At the r2SCAN meta-GGA level, trigonal Cs3F9KZn2 (P-3m1) shows a formation energy per atom of -2.68 eV/atom.

According to r2SCAN meta-GGA, rhombohedral Ca3O6Rh (R-3) has a formation energy per atom of -2.23 eV/atom.